Computed values

Crystal; Symmetry; Functional; Result
Al3GaAsP2Sb; Amm2; PBEsol; unit-cell volume (16 atoms) 368.0 Å³
Ga3InAsSb3; P3m1; r2SCAN-L; "unit-cell volume 232.4 Å³; number of formula units Z 1; volume per atom 29.05 Å³"
ZnSc3O; P63/m; PBEsol; "unit-cell volume 163.0 Å³; number of atoms in the cell 10; volume per atom 16.30 Å³"
LaYAu4; P4/mmm; r2SCAN; unit-cell volume (Z = 1) 134.2 Å³
Pb2SeTe; R-3m; SevenNet-0 (machine-learned potential); "unit-cell volume (hexagonal axes) 393.1 Å³; number of formula units Z 3; volume per atom 32.76 Å³"
K3Na(SO4)2; P-3m1; r2SCAN+rVV10; unit-cell volume (14 atoms) 197.1 Å³
SnInNi; F-43m; MS-PBEl; unit-cell volume (Z = 4) 234.5 Å³
AlAuNb; I4mm; PBEsol; unit-cell volume (6 atoms) 97.79 Å³
MnMo2W2; P4/nmm; r2SCAN; "unit-cell volume 152.3 Å³; number of atoms in the cell 10"
NiAs-type zirconium monotelluride; P63/mmc; PBE; unit-cell volume (Z = 2) 95.97 Å³
Zr5O2N5; C2/m; r2SCAN; "unit-cell volume 287.3 Å³; number of atoms in the cell 24"
MoInO3; P21/m; r2SCAN; unit-cell volume (Z = 4) 319.6 Å³